Computed values

Task: estimate the HSE06+D3(BJ) result for ZrTiTe₄ (P2/m) (-3% uniaxial strain parallel to [001]).
Answer: volume 26 Å^3/atom

Q: What does HSE06 give for In₂AlN₂Sb (P3m1)?
A: The volume is 18 Å^3/atom.